First-principles data

Crystal	Symmetry	experiment	Functional	E_form [eV per atom]
Ti9Hg3CN2	P-3m1	-	r²SCAN	-0.85
Rh2ZnH2	I4/mmm	-	r²SCAN	-0.12
LiUO2(AsO4)·4H2O	P4/n	-	r2SCAN+rVV10	-1.67
Y8GeP3Te4	R-3m	-	r2SCAN+rVV10	-1.73
orthorhombic LaScO3	Pnma	-	r2SCAN+D3	-3.88
CaCu4P2	P42/mnm	-	r²SCAN	-0.51
La2Cu2ZnCd	P-3m1	-	MACE-MPA-0 (machine-learned potential)	-0.25
Cs2HAuI6	I4/mmm	-	r²SCAN	-0.94
AcPtAl	Pnma	-	r²SCAN	-1.03
Mn3Pt	Pm-3n	-	PBEsol	0.03
Ga12PoS11	P321	-	HSE06+D3	-0.70
SrC2-I	-	formation enthalpy -84.5 kJ/mol (tetragonal, 298 K)	HSE06	-0.01
FrAsO2	Pbcm	-	r²SCAN	-1.56
La2CuO4	Cmce	-	r2SCAN+U+rVV10	-2.94
2H-YCuO2	-	-	PBEsol	-2.45
NaTeAsO5	P-1	-	HSE06	-1.38
Hf3Cu4	I4/mmm	-	r²SCAN	-0.15
Li2V2O5F2	Cc	-	r²SCAN	-2.66
Hf2CSb	P63/mmc	-	PBEsol	-0.82
post-perovskite MgSiO3	-	MgSiO3 (enstatite, Pbca): formation enthalpy -1545.6 kJ/mol, or -3.2038 eV/atom (298 K, assessed for consistency with phase equilibria)	r²SCAN	-2.82
LaSiF	Cmcm	-	r²SCAN	-2.44
Na4Sc3MoO8	R-3m	-	r2SCAN+U	-2.89
MnCrCl6	C2	-	r2SCAN+U+rVV10	-1.33
V3Al	Cmcm	-	SOGGA	-0.14
ThP2O7	R-3	-	r²SCAN	-2.97
CaPdCu4	F-43m	-	LDA	-0.21
CsCuCrF6	Imma	-	r2SCAN+U	-2.73
Cs2Hg3I8	Cm	-	LDA	-0.68
ReFeCoGe	F-43m	-	LDA	0.16
Zn2HfO4	C2/m	-	HSE06	-2.38
K2SnCl2I4	C2/m	-	HSE06	-1.19
VCoPt2	P4/mmm	-	r²SCAN	-0.43